Simulation summary

| formula | symmetry | system | theory | remark | result | measured |
|---|---|---|---|---|---|---|
| Y8Ge5Se | I-4, no. 82 | - | DFT (r2SCAN) | - | net magnetic moment 0.14 μB/atom | - |
| CaAu2GeSe2S2 | C2, no. 5 | - | r²SCAN and r²SCAN+rVV10 | signs depend on the cell's orientation | Pockels coefficient (r61) -0.39 pm/V; Pockels coefficient (r52) -0.05 pm/V | - |
| Ca2MgSb2 | Cmc2_1, no. 36 | - | r²SCAN+rVV10 and r²SCAN | - | electron Frohlich coupling 0.747; electron polaron binding 18 meV; electron polaron mass 0.36 m_e; hole Frohlich coupling 0.750; hole polaron binding 19 meV; hole polaron mass 0.42 m_e | - |
| Mn3FeAl4 | P4/mmm, no. 123 | double counting: fixed, kelvin: 600, wavelength: 555 | r²SCAN+DMFT at 600 K with a fixed double counting | - | paramagnet's gap in DMFT's optics 0.0 eV; reflectance at 555 nm by DMFT 48 %; absorption coefficient at 555 nm by DMFT 61.2 per μm; weight of the conductivity under 0.5 eV by DMFT, as a share of the bands' 40 %; solar absorptance of a metal's flat surface by DMFT 44 %; daylight transmittance of a metal's 10 nm film by DMFT 31 % | - |
| BaPd2Bi2(100) slab | P2_1/m, no. 11 | Pd-terminated, with BaPdBi beneath | r²SCAN+rVV10 | - | tensile surface stress averaged over directions 1.2 N/m | - |
| Pd2Pt8Sb | C2/m, no. 12 | - | DFT (r2SCAN) | - | nearest neighbours (Pd–Pt) 2.75 Å; nearest neighbours (Pt–Pt) 2.75 Å; nearest neighbours (Pt–Sb) 2.76 Å | - |
| RbBaHgBi | F-43m, no. 216 | - | DFT (PBEsol) | - | bulk modulus 23 GPa | - |
| Ce3ZnS6 | Cmc2_1, no. 36 | - | hybrid DFT (HSE06) | - | computed least direct gap 1.36 eV | - |
| In4PAs2Sb | I-4, no. 82 | - | DFT (LDA) | - | volume 27.9 Å³/atom | - |
| CaGa2As2O7 | R32, no. 155 | - | DFT (r2SCAN) | - | largest longitudinal e 0.01 C/m²; largest longitudinal d 0.1 pC/N; size of hydrostatic d 0.0 pC/N; largest longitudinal g 0.9 mV m/N; largest thickness coupling k2 0.0 %; largest shear thickness coupling k2 0.0 % | - |
| ZrTi2Ni9 | R3m | - | DFT (r2SCAN) | - | unscreened plasma energy of free electrons 2.21 eV; least unscreened plasma energy over polarisations 2.09 eV; lowest plasmon 15.16 eV; sunlight absorbed by an opaque piece 38 %; daylight through a 10 nm film 9 %; width of hyperbolic range 0.00 eV | - |
| Ta2FeCo3 | R-3m, no. 166 | - | DFT (r2SCAN) | - | plasma frequency 3.11 eV; rms Fermi velocity 2.35 ×10⁵ m/s; resistivity times mean free path 13.9 ×10⁻¹⁶ Ω m²; lowest plasma frequency 3.06 eV; highest plasma frequency 3.20 eV; resistivity times mean free path along best axis 13.2 ×10⁻¹⁶ Ω m² | - |
| Fd-3m C(100) on P21/c ZnAs2(100) | - | - | r²SCAN+rVV10 with HSE06 band edges | - | valence offset (film less substrate) -0.58 eV; conduction offset (film less substrate) 3.84 eV | - |
| MgB | R-3m | - | DFT (r2SCAN) | - | net magnetic moment 0.00 μB/atom | - |
| CaNiP2 | I-4m2, no. 119 | - | DFT (r2SCAN) | - | unscreened plasma energy of free electrons 5.01 eV; least unscreened plasma energy over polarisations 4.50 eV; lowest plasmon 4.28 eV; width of clear window above plasmon 0.00 eV; plasmonic quality −ε1/ε2 at 633 nm 0.26; sunlight absorbed by an opaque piece 48 % | - |
| FeOCl | Pmmn, no. 59 | - | PET-OMATPES (a learned potential that was trained on r²SCAN), at its own relaxed structure and not DFT's | - | formation energy -1.33 eV/atom | formation enthalpy = -99.1 kcal/mol (298 K) |
| LaAgAl | P-62m | - | DFT (r2SCAN) | - | reflectance (450 nm) 56 %; reflectance (550 nm) 58 %; reflectance (633 nm) 58 %; reflectance (650 nm) 59 % | - |
| TaNb2O6 | P42/mnm | - | DFT (r2SCAN) | - | mean Bader charge (Ta) 2.97 e; mean Bader charge (Nb) 2.32 e; mean Bader charge (O) -1.27 e | - |
| DL-alanine (C3H7NO2) | - | - | r²SCAN+rVV10 | - | computed least direct gap 5.59 eV | - |
| LuTaO4 | Cmcm, no. 63 | - | HSE06+BSE | doubtful | binding energy of the lowest direct exciton 0.737 eV; energy of the lowest bright exciton 5.333 eV; refractive index at 589 nm with excitons 1.964 | - |
| LaRuPO | P4/nmm, no. 129 | - | DFT (r2SCAN) | - | mean Bader charge (La) 2.01 e; mean Bader charge (Ru) -0.12 e; mean Bader charge (P) -0.55 e; mean Bader charge (O) -1.34 e | - |
| VMo2O6(110) slab | P4_2/mnm, no. 136 | O-terminated, with 2 O beneath | DFT (r2SCAN) | - | surface energy 0.92 J/m2 | - |
| C12H9NO3S2 | P-1, no. 2 | - | r²SCAN+rVV10 | - | electrons per atom (filled shells, N 2p) 3.5; band centre from the valence band top (filled shells, N 2p) -4.10 eV; electrons per atom (filled shells, S 3p) 3.7; band centre from the valence band top (filled shells, S 3p) -4.08 eV | - |
| Ag4Au3In2 | C2/m, no. 12 | - | DFT (r2SCAN) | - | elastic constant (C46) 7.0 GPa | - |